formula, symmetry, theory, result
NaCdPO₄, No. 43, r2SCAN+rVV10, cell volume V 1014 Å³; number of formula units Z 8
Bi₂NiO₅, No. 2, r2SCAN+U+rVV10, cell volume V 221.8 Å³; number of atoms in the cell 16